formula	space group	method	calculated minimum direct gap minus fundamental gap with the LAK functional [eV]
ZnAl2Se4	I-4	LAK	0.00